Simulation summary

With PBEsol, we obtain for the (11-20) surface of NiCuSn6 in R-3 (9.3 Å film) a mean distance to the nearest neighbour of 2.570 Å, a distance between the film's outermost nuclei of 8.127 Å and a shortest distance between two atoms of 2.472 Å.
With r2SCAN, we obtain for LaMnInS3 in Pnma an energy above hull of 68 meV/atom, a cohesive energy of 4.54 eV/atom and a density of 4.55 g/cm³.
With r²SCAN+U, we obtain for CoCu<sub>3</sub>Cs<sub>2</sub>F<sub>12</sub> in P1 a calculated band gap of 0.9 eV.
Calculations on an Ag-site vacancy (V<sub>Ag</sub>) in Ag<sub>2</sub>CaO<sub>4</sub> in I4<sub>1</sub>/a with r²SCAN with HSE06 band edges yield a zero phonon line (electron capture at charge +2) of 1.30 eV, a relaxation energy (electron capture at charge +2) of 0.64 eV, a mean phonon energy (electron capture at charge +2) of 22 meV, a lower bound on the Huang Rhys factor (electron capture at charge +2) of 29.7, a classical barrier to nonradiative capture (electron capture at charge +2) of 0.17 eV and an emission peak if radiative (electron capture at charge +2) of 0.66 eV.
Calculations on AuLaSrTe<sub>2</sub>S in Cmcm with r²SCAN+rVV10 yield a band centre from the valence band top (filled shells, Te 5s) of -10.68 eV, an electrons per atom (filled shells, Te 5p) of 4.8, a band centre from the valence band top (filled shells, Te 5p) of -2.11 eV, an electrons per atom (filled shells, S 3p) of 4.9 and a band centre from the valence band top (filled shells, S 3p) of -3.24 eV.
With r2SCAN, we obtain for V2Mn4Ga3C3 in C2/c a mean Bader charge (V) of 1.30 e, a mean Bader charge (Mn) of 0.80 e, a mean Bader charge (Ga) of -0.40 e and a mean Bader charge (C) of -1.54 e.
With r2SCAN, we obtain for Ag<sub>3</sub>CuMg<sub>2</sub>Ca<sub>6</sub> in I4mm a density of 3.512 g/cm³, a mean distance to the nearest neighbour of 3.203 Å, a lattice constant a of 5.150 Å, a lattice constant c of 24.11 Å, a mean distance from Ag to its 8 nearest neighbours of 3.169 Å and a mean distance from Cu to its 8 nearest neighbours of 3.141 Å.
Calculations on GaZn<sub>3</sub>Y<sub>4</sub> in R-3m with r2SCAN (remark: metallic, and in good metals electrons carry most of the heat) yield a bulk over shear modulus of 1.61, a longitudinal sound speed of 4.64 km/s, a transverse sound speed of 2.70 km/s, a mean sound speed of 3.00 km/s, a Debye temperature of 315 K and a minimum lattice thermal conductivity of 0.70 W/(m K).
Calculations on UMg<sub>2</sub>Li<sub>3</sub>Se<sub>6</sub> in C2/m with r2SCAN yield a magnetic moment of 0.0 μB per atom.
Calculations on PaNi<sub>2</sub>YO<sub>6</sub> in P2<sub>1</sub>/c with r²SCAN+U yield a distance to the next valence band of its spin of 0.00 eV.
Calculations on GaTa<sub>5</sub>B<sub>2</sub> in I4/mcm with r2SCAN yield a states at Fermi level with spin-orbit coupling of 0.42 per eV per atom.
With SCAN+rVV10, we obtain for a (11-20)-oriented surface of CoTiSi<sub>4</sub> in R-3m (5.4-Å-thick slab) a density of states within about 0.2 eV of the Fermi level of 0.531 states/eV per atom.